Simulation summary

1. I-42d CuAlS2(110) on F-43m BeSe(110): r2SCAN+rVV10 with HSE06 band edges valence offset (film less substrate) 0.0805 eV, conduction offset (film less substrate) -0.120 eV
2. tetragonal AlInP₂(112) [zincblende (110)]/zinc-blende BeTe(110) heterojunction: r2SCAN+rVV10 with HSE06 band edges (remark: not checked against measurements) valence offset (film less substrate) -0.41 eV, conduction offset (film less substrate) -0.60 eV